[SevenNet-l3i5 (machine-learned potential)] La3Zn2Sn [#123]: conventional cell volume = 169.7 Å³, number of atoms in the cell = 6
[AM05] Al4P3As [#38]: cell volume V (16 atoms) = 341.4 Å³, volume per atom = 21.34 Å³
[rev-vdW-DF2] Mg2Y2LuIn [#164]: cell volume = 156.6 Å³, number of atoms in the cell = 6
[HSE06] Bi2SeS2 [#62]: cell volume (Z = 4) = 542.8 Å³
[LDA] L10 MnPd (remark: not the ground state): volume of the conventional unit cell = 27.75 Å³, number of atoms in the cell = 2, volume per atom = 13.88 Å³
[SevenNet-0 (machine-learned potential)] FeNiTe2 [#164]: cell volume = 72.71 Å³, number of formula units Z = 1, volume per atom = 18.18 Å³
[r²SCAN+rVV10] HfP2S6 [#43]: conventional cell volume = 1879 Å³, number of atoms in the cell = 72
[r²SCAN+rVV10] Th3Pa2SiBi3 [#193]: volume of the conventional unit cell (18 atoms) = 501.7 Å³, volume per atom = 27.87 Å³
[BEEF-vdW] PtAu2Hg [Cmm2]: conventional cell volume = 150.9 Å³, number of atoms in the cell = 8
[MACE-MPA-0 (machine-learned potential)] SrNiPdAlSi [Pma2]: volume of the unit cell (Z = 4) = 366.6 Å³
[LDA] BiSbAs2 [#160]: volume of the unit cell (hexagonal axes, 12 atoms) = 320.2 Å³
[r2SCAN] LaVO4 [P21/c]: volume of the conventional unit cell = 334.3 Å³, number of atoms in the cell = 24, volume per atom = 13.93 Å³